Computed values

Calculations on ScMg4Pt5 (P4/mmm) with r²SCAN yield a density of states at the Fermi energy of 0.27 per eV per atom.